Simulation summary

| Crystal | Symmetry | System | Theory | Remark | Result | experimental value |
|---|---|---|---|---|---|---|
| Li2Mg2(SO4)3 | Pbcn | Li-on-Mg antisite defect | r2SCAN with HSE06 band edges | further charges may be stable | E_ZPL (electron capture, initial charge 0) 5.66 eV; relaxation energy for electron capture in charge state 0 1.66 eV; avg. phonon energy (e⁻ capture at q = 0) 94 meV; Huang–Rhys factor (lower bound) for electron capture in the 0 charge state 17.7; classical CC-diagram barrier to nonradiative electron trapping by a defect of charge 0 2.41 eV; peak photon energy emitted if electron capture by the 0 charge state is radiative 4.00 eV | - |
| C3H19NNa2O12P2 | P-1 | - | r2SCAN+rVV10 shifted to the HSE06 gap | - | refractive index in the long-wavelength limit 1.56; ε∞ 2.43; RI at 589 nm 1.57; static electronic birefringence 0.016; refractive-index anisotropy at 589 nm 0.016; Abbe number (νd) 74 | - |
| Hf3Zr2In2 | C2/m | - | DFT-r2SCAN | - | lightness in the CIE L*a*b* color space 78; colour parameter a* 2; color parameter b* 3; colour coordinate C* (CIELAB) 4 | - |
| ordered Mg0.5Cd0.5Se | P3m1 | F atom occupying a Se lattice site, 1b site (1/3, 2/3, 0.11), under the growth conditions most favorable for the defect | r2SCAN+rVV10 with HSE06 band edges | further charges may be stable | energy of defect formation with the Fermi level at the gap centre 1.44 eV | - |
| AuPd2CoSn2 | P3m1 | - | AM05 | - | volume 16 Å3/atom | - |
| RbGeBr2F | P21/m | - | r2SCAN+rVV10 | - | formation energy relative to the convex hull 80 meV/atom; cohesive energy 3.38 eV/atom; ρ 3.39 g cm⁻³ | - |
| 9R-BaMnO3 | R-3m | - | r2SCAN+U | - | formation energy relative to the convex hull 0.0 meV/atom; ρ 6.15 g cm⁻³ | BaMnO3 (β, hexagonal, P63/mmc): density = 6.11 g/cm³ (X-ray density) |
| Ba2Fe2O5 | C2/c | - | r2SCAN+U | - | G 33.4 GPa; elastic modulus 87.8 GPa; Poisson's ratio 0.31; ρ 5.30 g cm⁻³; hydrostatic bulk modulus 76.9 GPa; elastic anisotropy index Aᵁ 0.70 | - |
| AgPdO2 | Pmmm | - | DFT-r2SCAN | - | volume 14 Å3/atom | - |
| ordered BeGeAs1.5P0.5 | C2 | electron transport | r2SCAN + spin-orbit coupling | The undoped crystal's own electrons and holes change the coefficient by 10 μV/K or more up to 10¹⁸ per cm³ at 900 K, and the second set's often at heavier doping and lower temperature too. Those values hang on the gap, and on giving electrons and holes the same relaxation time. r2SCAN usually makes a gap too narrow. HSE06 gives these bands a gap of 1.24 eV | thermopower at 300 K for a doping level of 1e+18 cm⁻³ -418 μV K⁻¹; thermopower at 300 K for a doping level of 1e+19 cm⁻³ -230 μV K⁻¹; thermopower at 300 K for a doping level of 1e+20 cm⁻³ -87 μV K⁻¹; thermopower at 300 K for a doping level of 1e+21 cm⁻³ -36 μV K⁻¹ | - |
| LaBiSnO6 | Pna21 | - | r2SCAN+rVV10 | - | volume 14 Å3/atom | - |
| Ca5MgTe6 | C2/m | Mg-on-Ca antisite defect, lattice site 4h, frac. coords 0 0.17 0.5, in the growth limit where the defect forms most readily | r2SCAN+rVV10 with HSE06 band edges | - | ΔEf(q = 0) with the Fermi energy at the VBM 0.15 eV | - |
| Ti2W2C3 | R-3m | - | DFT-r2SCAN | - | bulk elastic modulus 300 GPa | - |
| Ho2CF2 | P-3m1 | - | r2SCAN+rVV10 | - | ρ 8.93 g cm⁻³; signed distance to the hull of all other phases (positive above) -107 meV/atom | - |
| SmMgPd | P-62m | - | DFT-r2SCAN | - | superconducting gap with the 4f electrons treated as nonmagnetic 0.19 meV; relative spread of the superconducting gap, neglecting 4f magnetic moments 32 %; λL (no 4f moments) 75 nm; superconducting coherence length without 4f magnetic moments 240 nm; electronic heat capacity coefficient renormalised by electron-phonon coupling 8.7 mJ/(K² mol of formula units); spin-summed density of states at the Fermi energy 0.78 per eV per atom | - |
| Bi2GeO5 | Cmc21 | at 300 K | DFT-r2SCAN | - | κL 1.5 W/(m·K); lattice contribution to thermal conductivity in the isotopically pure limit 1.5 W/(m·K); lattice thermal conductivity at a crystallite size of 100 nm 1.3 W/(m·K); lattice component of thermal diffusivity 0.66 mm²/s; volumetric heat capacity at constant volume 2.27 MJ/(m³ K); heat-capacity-weighted relative anharmonic linewidth (% of phonon frequency) 4.7 | - |
| Sr2MgGe2N2 | P2_1/m | (10-1)-oriented surface | DFT-r2SCAN | - | surface formation energy 0.7 J/m² | - |
| zinc-blende ZnSe | F-43m | N atom occupying a Se lattice site adjacent to a missing Se atom | DFT-r2SCAN | - | metastable E(+1/0) - E_VBM 1.80 eV; metastable E(0/-1) - E_VBM 0.84 eV | - |
| Ti3TaTe8 | R-3m | - | r2SCAN+rVV10 | - | DOS at EF with SOC 0.45 per eV per atom | - |
| Mg2Ga2SeS4 | P-3m1 | - | r2SCAN+rVV10 | - | ρ 3.54 g cm⁻³; signed distance to the hull of all other phases (positive above) 42 meV/atom; cohesive energy 3.91 eV/atom | - |
| NpSb | Fm-3m | - | r2SCAN-L | - | calculated band gap Eg 0.0 eV | - |
| Ni4RuAl5 | P4/mmm | - | DFT-r2SCAN | - | interband imaginary permittivity ε″ at 3 eV 8.1; interband imaginary permittivity ε″ at 5 eV 9.7 | - |
| ZnInGeAs3 | Cm | - | r2SCAN+rVV10 | - | spectral width of the hyperbolic region 0.00 eV; C*ab 1; CIELAB lightness 68; a* (CIE 1976 L*a*b*) 0.00; CIELAB yellow-blue coordinate b* 1; solar absorption efficiency of a flat surface 63 % | - |
| Ba3GaO5 | I4/mcm | - | DFT-r2SCAN | - | d(log moment)/d(log volume) 0.28; hydrostatic bulk modulus 75.7 GPa | - |